Computed values

Ag3Al5 (P4/mmm, No. 123), (110) surface plane, 4.0 Å film by EAM (force field) -> surface energy 1.01 J/m2
La2SbO2 (I4/mmm, No. 139), (103) surface plane by r²SCAN (remark: perhaps lowered by a distortion) -> surface energy 0.68 J/m2
Ba2LaAs2I (P-3m1), (0001) surface by r²SCAN (remark: may be polar) -> surface energy 0.66 J/m2
Pb9O4Br10 (P4/n, No. 85), (100) surface plane, Pb termination above Br by r2SCAN+rVV10 -> surface energy 0.40 J/m2
Co4GaSe8 (F-43m, No. 216), (001) surface plane, 15.0 Å film by HSE (remark: doubtful: it includes the strain energy of another functional's geometry) -> surface energy 0.33 J/m2
MgTe (F-43m, No. 216), (211) surface plane by r2SCAN+rVV10 -> surface energy 0.63 J/m2
HgSbAs (I212121, No. 24), (211) surface plane by r2SCAN+rVV10 (remark: perhaps lowered by a distortion) -> surface energy 0.43 J/m2
CaBi2 (Cmcm), (021) surface by r2SCAN+rVV10 -> surface energy 0.59 J/m2